{"compound": "trigonal RbLiTeCl6", "space_group": "P312", "method": "PBEsol+D3", "remark": "doubtful: it relaxed to a cell whose proportions differ from the given one's by over 8%", "me* [m_0]": 1.06}
{"compound": "tetragonal RaGdMn2O5", "space_group": "P4/mmm", "method": "r²SCAN+U", "D(EF) [per eV per atom]": 0.085}